monoclinic CoPO<sub>4</sub>·H<sub>2</sub>O in C2/c, no. 15 by r²SCAN+U => magnitude of e²qQ/h at the H site 0.167 MHz, highest nuclear quadrupole resonance frequency of hydrogen 0.128 MHz, electric field gradient V<sub>zz</sub> at P -1.06 ×10²¹ V/m², EFG asymmetry parameter η at the P site 0.58
MnFe6Co in R-3m by DFT-r2SCAN => magnitude of e²qQ/h at the Co site 1.56 MHz, highest nuclear quadrupole resonance frequency of cobalt 0.335 MHz
monoclinic Ag<sub>2</sub>UO<sub>2</sub>F<sub>4</sub> in C2/m, no. 12 by DFT-r2SCAN => magnitude of e²qQ/h at the O site 1.60 MHz, highest nuclear quadrupole resonance frequency of oxygen 0.446 MHz, electric field gradient V<sub>zz</sub> at F 4.12 ×10²¹ V/m², EFG asymmetry parameter η at the F site 0.55
triclinic Ti-Ta-Nb compound Ti<sub>4</sub>Ta<sub>2</sub>Nb in P-1, no. 2 by DFT-r2SCAN => magnitude of e²qQ/h at the Nb site 27.0 MHz, highest nuclear quadrupole resonance frequency of niobium 4.44 MHz
tetragonal La-Pd-In-Al compound La<sub>2</sub>Pd<sub>3</sub>InAl<sub>4</sub> in P-4m2, no. 115 by DFT-r2SCAN => magnitude of e²qQ/h at the In site 192 MHz, highest nuclear quadrupole resonance frequency of indium 32.1 MHz
ScCrO3 in P213 by r²SCAN+U => magnitude of e²qQ/h at the Cr site 2.90 MHz, highest nuclear quadrupole resonance frequency of chromium 1.45 MHz, electric field gradient V<sub>zz</sub> at O 4.58 ×10²¹ V/m², EFG asymmetry parameter η at the O site 0.34, magnitude of e²qQ/h at the O site 2.84 MHz, highest nuclear quadrupole resonance frequency of oxygen 0.833 MHz
monoclinic Ti-Ta-Mo compound Ti<sub>3</sub>TaMo in C2/m, no. 12 by DFT-r2SCAN => magnitude of e²qQ/h at the Mo site 3.21 MHz, highest nuclear quadrupole resonance frequency of molybdenum 0.962 MHz
MnCoB2 in Pmc21 by DFT-r2SCAN => magnitude of e²qQ/h at the Co site 19.3 MHz, highest nuclear quadrupole resonance frequency of cobalt 3.96 MHz